KNa3Rh2O6 (C2/m, No. 12); r²SCAN; energy above hull 26 meV/atom; cohesive energy 4.02 eV/atom; states at Fermi level 0.06 per eV per atom; unenhanced Sommerfeld coefficient 1.8 mJ/(mol K²); density 4.78 g/cm³